Computed values

YMgCCl (space group P-3m1) was studied in HSE06+D3, where its net magnetic moment equals 0.00 μB per formula unit.

Au8Mn3Cu (space group C2/m, no. 12) was studied in PBEsol (remark: another spin order may be lower), where its net magnetic moment equals 11.69 μB per formula unit.

Mn3P (space group Cmcm, no. 63) was studied in r²SCAN (remark: not the ground state), where its net magnetic moment equals 8.71 μB per formula unit.

Mg4Zr13O30 (space group P1, no. 1) was studied in r²SCAN, where its net magnetic moment equals 0.00 μB per formula unit.

Within r²SCAN, Na4Al3HSi3O12 (space group P-43n) is found to have a net magnetic moment of 0.00 μB per formula unit.

MoCo3Ni3 (space group Imm2, no. 44) was studied in r²SCAN, where its net magnetic moment equals 7.0 μB per formula unit.

Within r²SCAN, VTiN2 (space group P-3m1) (remark: another spin order may be lower) is found to have a net magnetic moment of 1.50 μB per formula unit.

LuTe3 (space group Cmcm) was studied in r2SCAN+rVV10, where its net magnetic moment equals 0.00 μB per formula unit.

Within PBEsol, Fe6SnBi (space group P-6m2) (remark: another spin order may be lower) is found to have a net magnetic moment of 14.34 μB per formula unit.

Within PBE+U, CsVO3 (space group Pbcm, no. 57) is found to have a net magnetic moment of 0.00 μB per formula unit.

Ti2Nb2C3 (space group C2/m) was studied in r²SCAN, where its net magnetic moment equals 0.00 μB per formula unit.

Ba2LaFeS5 (space group Fmmm, no. 69) was studied in r²SCAN, where its net magnetic moment equals 0.00 μB per formula unit.

Within LDA, hexagonal MnFeP (space group P-62m) is found to have a net magnetic moment of 4.13 μB per formula unit.

Within rMS-RPBEl, AgCrTe2 (space group Cm, no. 8) (remark: not the ground state) is found to have a net magnetic moment of 0.00 μB per formula unit.

Within r²SCAN, TaMoTe4 (space group Pmn21, no. 31) is found to have a net magnetic moment of 0.00 μB per formula unit.

Within r²SCAN, CuGa3O6 (space group C2/m, no. 12) is found to have a net magnetic moment of 0.00 μB per formula unit.

Within r²SCAN, zincblende GeSi is found to have a net magnetic moment of 0.00 μB per formula unit.

LiSrAuGe (space group P3m1, no. 156) was studied in PBE, where its net magnetic moment equals 0.00 μB per formula unit.

Within optB88-vdW+U+SOC, EuCu2Al (space group R-3m, no. 166) (remark: another spin order may be lower) is found to have a net magnetic moment of 7.18 μB per formula unit.

Y2Ir2Sn (space group P4/mbm, no. 127) was studied in r²SCAN, where its net magnetic moment equals 0.00 μB per formula unit.

CaNb2O6 (space group P21/c) was studied in r²SCAN, where its net magnetic moment equals 0.00 μB per formula unit.

Within HSE06, CuMgTeI (space group P-421m, no. 113) is found to have a net magnetic moment of 0.00 μB per formula unit.

Within r²SCAN, Ti4NbN4 (space group C2/m) is found to have a net magnetic moment of 0.00 μB per formula unit.

Within PBEsol, FePd4Co4 (space group C2/m) (remark: another spin order may be lower) is found to have a net magnetic moment of 11.66 μB per formula unit.